According to DFT (r2SCAN), FeAu (P4/mmm) has a σ$_{abs}$/V for a small spherical nanoparticle in water at λ = 400–700 nm of 24 μm²/μm³ and a σ$_{abs}$/V for a small spherical nanoparticle in water at λ = 700–1350 nm of 4.2 μm²/μm³.

At the DFT (r2SCAN) level, orthorhombic GaAg$_5$Mg$_2$ (Pbam, orthorhombic) shows a σ$_{abs}$/V for a small spherical nanoparticle in water at λ = 400–700 nm of 16 μm²/μm³ and a σ$_{abs}$/V for a small spherical nanoparticle in water at λ = 700–1350 nm of 2.4 μm²/μm³.

At the DFT (r2SCAN) level, hexagonal PdCa$_2$ (P-62m, hexagonal) shows a σ$_{abs}$/V for a small spherical nanoparticle in water at λ = 400–700 nm of 38 μm²/μm³ and a σ$_{abs}$/V for a small spherical nanoparticle in water at λ = 700–1350 nm of 5.8 μm²/μm³.

At the DFT (r2SCAN) level, CoMnTe (F-43m) shows a σ$_{abs}$/V for a small spherical nanoparticle in water at λ = 400–700 nm of 10 μm²/μm³ and a σ$_{abs}$/V for a small spherical nanoparticle in water at λ = 700–1350 nm of 5.7 μm²/μm³.

At the DFT (r2SCAN) level, tetragonal VTa$_2$B$_2$ (P4/mbm, tetragonal) shows a σ$_{abs}$/V for a small spherical nanoparticle in water at λ = 400–700 nm of 12 μm²/μm³ and a σ$_{abs}$/V for a small spherical nanoparticle in water at λ = 700–1350 nm of 4.9 μm²/μm³.

According to DFT (r2SCAN), cubic InZnPdNi (F-43m, cubic) has a σ$_{abs}$/V for a small spherical nanoparticle in water at λ = 400–700 nm of 26 μm²/μm³ and a σ$_{abs}$/V for a small spherical nanoparticle in water at λ = 700–1350 nm of 6.8 μm²/μm³.

According to DFT (r2SCAN), tetragonal In$_4$Ag$_8$Ba (I4/mmm, tetragonal) has a σ$_{abs}$/V for a small spherical nanoparticle in water at λ = 400–700 nm of 19 μm²/μm³ and a σ$_{abs}$/V for a small spherical nanoparticle in water at λ = 700–1350 nm of 3.4 μm²/μm³.

At the DFT (r2SCAN) level, hexagonal In$_3$Au$_{10}$ (P6$_3$/m, hexagonal) shows a σ$_{abs}$/V for a small spherical nanoparticle in water at λ = 400–700 nm of 21 μm²/μm³ and a σ$_{abs}$/V for a small spherical nanoparticle in water at λ = 700–1350 nm of 1.9 μm²/μm³.

According to DFT (r2SCAN), tetragonal Al$_5$IrSr (P4/mmm, tetragonal) has a σ$_{abs}$/V for a small spherical nanoparticle in water at λ = 400–700 nm of 17 μm²/μm³ and a σ$_{abs}$/V for a small spherical nanoparticle in water at λ = 700–1350 nm of 5.5 μm²/μm³.

At the DFT (r2SCAN) level, tetragonal CrWTa$_2$ (P4/mmm, tetragonal) shows a σ$_{abs}$/V for a small spherical nanoparticle in water at λ = 400–700 nm of 11 μm²/μm³ and a σ$_{abs}$/V for a small spherical nanoparticle in water at λ = 700–1350 nm of 5.5 μm²/μm³.

At the DFT (r2SCAN) level, tetragonal Pt$_2$Rh$_5$Ru (I4/mmm, tetragonal) shows a σ$_{abs}$/V for a small spherical nanoparticle in water at λ = 400–700 nm of 6.6 μm²/μm³ and a σ$_{abs}$/V for a small spherical nanoparticle in water at λ = 700–1350 nm of 1.4 μm²/μm³.

According to DFT (r2SCAN), tetragonal PtRu$_3$Y$_2$Si$_4$ (P-4m2, tetragonal) has a σ$_{abs}$/V for a small spherical nanoparticle in water at λ = 400–700 nm of 19 μm²/μm³ and a σ$_{abs}$/V for a small spherical nanoparticle in water at λ = 700–1350 nm of 6.5 μm²/μm³.

At the DFT (r2SCAN) level, ZrTiSb2 (P21) shows a σ$_{abs}$/V for a small spherical nanoparticle in water at λ = 400–700 nm of 12 μm²/μm³ and a σ$_{abs}$/V for a small spherical nanoparticle in water at λ = 700–1350 nm of 5.0 μm²/μm³.

According to DFT (r2SCAN), orthorhombic RhSc$_3$ (Immm, orthorhombic) has a σ$_{abs}$/V for a small spherical nanoparticle in water at λ = 400–700 nm of 20 μm²/μm³ and a σ$_{abs}$/V for a small spherical nanoparticle in water at λ = 700–1350 nm of 6.3 μm²/μm³.

According to DFT (r2SCAN), L12 AlPt$_3$ has a σ$_{abs}$/V for a small spherical nanoparticle in water at λ = 400–700 nm of 8.9 μm²/μm³ and a σ$_{abs}$/V for a small spherical nanoparticle in water at λ = 700–1350 nm of 3.5 μm²/μm³.

According to r²SCAN+rVV10, Sc4SnTe4 (C2/m) has a σ$_{abs}$/V for a small spherical nanoparticle in water at λ = 400–700 nm of 14 μm²/μm³ and a σ$_{abs}$/V for a small spherical nanoparticle in water at λ = 700–1350 nm of 4.1 μm²/μm³.

At the DFT (r2SCAN) level, hexagonal Zn$_4$LaSr (P6/mmm, hexagonal) shows a σ$_{abs}$/V for a small spherical nanoparticle in water at λ = 400–700 nm of 26 μm²/μm³ and a σ$_{abs}$/V for a small spherical nanoparticle in water at λ = 700–1350 nm of 6.8 μm²/μm³.

At the DFT (r2SCAN) level, A15 PbNb$_3$ shows a σ$_{abs}$/V for a small spherical nanoparticle in water at λ = 400–700 nm of 11 μm²/μm³ and a σ$_{abs}$/V for a small spherical nanoparticle in water at λ = 700–1350 nm of 4.0 μm²/μm³.

At the DFT (r2SCAN) level, trigonal Cu$_2$HfScGe$_2$ (P3m1, trigonal) shows a σ$_{abs}$/V for a small spherical nanoparticle in water at λ = 400–700 nm of 12 μm²/μm³ and a σ$_{abs}$/V for a small spherical nanoparticle in water at λ = 700–1350 nm of 3.7 μm²/μm³.

At the DFT (r2SCAN) level, orthorhombic ZnLa (Pnma, orthorhombic) shows a σ$_{abs}$/V for a small spherical nanoparticle in water at λ = 400–700 nm of 20 μm²/μm³ and a σ$_{abs}$/V for a small spherical nanoparticle in water at λ = 700–1350 nm of 4.3 μm²/μm³.

According to DFT (r2SCAN), rhombohedral Pt$_6$Sr$_2$BSb (R-3m, rhombohedral) has a σ$_{abs}$/V for a small spherical nanoparticle in water at λ = 400–700 nm of 23 μm²/μm³ and a σ$_{abs}$/V for a small spherical nanoparticle in water at λ = 700–1350 nm of 4.5 μm²/μm³.

At the DFT (r2SCAN) level, orthorhombic ZnPt$_2$Sc$_2$ (Immm, orthorhombic) shows a σ$_{abs}$/V for a small spherical nanoparticle in water at λ = 400–700 nm of 19 μm²/μm³ and a σ$_{abs}$/V for a small spherical nanoparticle in water at λ = 700–1350 nm of 5.8 μm²/μm³.

According to DFT (r2SCAN), Rh5AuGa4 (P4/mmm) has a σ$_{abs}$/V for a small spherical nanoparticle in water at λ = 400–700 nm of 16 μm²/μm³ and a σ$_{abs}$/V for a small spherical nanoparticle in water at λ = 700–1350 nm of 5.9 μm²/μm³.

According to DFT (r2SCAN), hexagonal CuHf$_4$C$_3$ (P6$_3$/mmc, hexagonal) has a σ$_{abs}$/V for a small spherical nanoparticle in water at λ = 400–700 nm of 17 μm²/μm³ and a σ$_{abs}$/V for a small spherical nanoparticle in water at λ = 700–1350 nm of 5.5 μm²/μm³.

According to DFT (r2SCAN), tetragonal Os$_2$NpSi$_2$ (I4/mmm, tetragonal) has a σ$_{abs}$/V for a small spherical nanoparticle in water at λ = 400–700 nm of 14 μm²/μm³ and a σ$_{abs}$/V for a small spherical nanoparticle in water at λ = 700–1350 nm of 6.5 μm²/μm³.

According to DFT (r2SCAN), tetragonal Al$_4$PdEuSi$_2$ (P4/mmm, tetragonal) has a σ$_{abs}$/V for a small spherical nanoparticle in water at λ = 400–700 nm of 11 μm²/μm³ and a σ$_{abs}$/V for a small spherical nanoparticle in water at λ = 700–1350 nm of 5.3 μm²/μm³.

At the DFT (r2SCAN) level, orthorhombic Rh$_5$Hf$_2$Sc (Pbam, orthorhombic) shows a σ$_{abs}$/V for a small spherical nanoparticle in water at λ = 400–700 nm of 12 μm²/μm³ and a σ$_{abs}$/V for a small spherical nanoparticle in water at λ = 700–1350 nm of 4.6 μm²/μm³.

At the DFT (r2SCAN) level, monoclinic In$_5$Au$_4$La (C2/m, monoclinic) shows a σ$_{abs}$/V for a small spherical nanoparticle in water at λ = 400–700 nm of 16 μm²/μm³ and a σ$_{abs}$/V for a small spherical nanoparticle in water at λ = 700–1350 nm of 4.1 μm²/μm³.

According to DFT (r2SCAN), PaRuGa2 (P21/m) has a σ$_{abs}$/V for a small spherical nanoparticle in water at λ = 400–700 nm of 10 μm²/μm³ and a σ$_{abs}$/V for a small spherical nanoparticle in water at λ = 700–1350 nm of 3.9 μm²/μm³.

According to DFT (r2SCAN), monoclinic SnPt$_2$Ca$_8$ (C2/m, monoclinic) has a σ$_{abs}$/V for a small spherical nanoparticle in water at λ = 400–700 nm of 32 μm²/μm³ and a σ$_{abs}$/V for a small spherical nanoparticle in water at λ = 700–1350 nm of 6.8 μm²/μm³.

At the r²SCAN+rVV10 level, Sr2CaLaTe4 (P2/m) shows a σ$_{abs}$/V for a small spherical nanoparticle in water at λ = 400–700 nm of 1.8 μm²/μm³ and a σ$_{abs}$/V for a small spherical nanoparticle in water at λ = 700–1350 nm of 11 μm²/μm³.

At the DFT (r2SCAN) level, BaCu6As4 (I4/mmm) shows a σ$_{abs}$/V for a small spherical nanoparticle in water at λ = 400–700 nm of 28 μm²/μm³ and a σ$_{abs}$/V for a small spherical nanoparticle in water at λ = 700–1350 nm of 6.0 μm²/μm³.